Bi3SbTe6 [R-3m], F interstitial
functional: the study of a defect in HSE06 (with r²SCAN+rVV10's lattice and size correction)
defect acceptor ionization energy E_A − E_V calculated with HSE06: 0.13 eV
distance of the deepest charge transition level from the closer band edge, calculated with HSE06: 0.13 eV